Simulation summary

double perovskite Sr2CdTeO6; r2SCAN; incompressibility 129 GPa
thenardite-type cadmium orthosilicate; r2SCAN; conduction-band effective mass along c 0.29 mₑ; electron effective mass me* along the a direction 0.34 mₑ; b-axis electron effective mass 0.35 mₑ